MgZnC₂N₄ (P2/m, no. 10) by LDA => unit cell volume 82.21 Å³, number of atoms in the cell 8, volume per atom 10.28 Å³
Tb₂Mg (I4/mmm, no. 139) by PBE => conventional cell volume (6 atoms) 174.7 Å³
Ag₂SiTe₃ (Cmc2₁, no. 36) by SevenNet-0 (machine-learned potential) => unit-cell volume (Z = 4) 751.2 Å³
Na₃Ba₂SrAsSb₂ (Amm2, no. 38) by HSE06 => unit cell volume 589.0 Å³, number of formula units Z 2
Ca2Al2SiO7 (P21) by r2SCAN => unit cell volume (Z = 2) 297.8 Å³, volume per atom 12.41 Å³
CrN (I4/mmm, no. 139) by CHGNet 0.3.0 (machine-learned potential) => unit cell volume 36.01 Å³, number of atoms in the cell 4
ScMnPt₂ (I4/mmm, no. 139) by r2SCAN => conventional cell volume (Z = 2) 129.0 Å³
B1 YSe by PW91 => unit cell volume (Z = 4) 191.7 Å³, volume per atom 23.96 Å³
SrPdAgAsSb (P4/nmm) by r2SCAN => volume of the conventional unit cell (10 atoms) 231.1 Å³
Mo₄IrRhCo₂ (P4/mmm, no. 123) by PBEsol => unit-cell volume 108.0 Å³, number of formula units Z 1, volume per atom 13.50 Å³
Cs₂HgO₂ (I4/mmm, no. 139) by PET-OMAD-S (machine-learned potential) => unit cell volume (10 atoms) 274.2 Å³, volume per atom 27.42 Å³
Ga₃AlN₃As (Pm, no. 6) by SOGGA11 => volume of the unit cell 108.3 Å³, number of atoms in the cell 8, volume per atom 13.54 Å³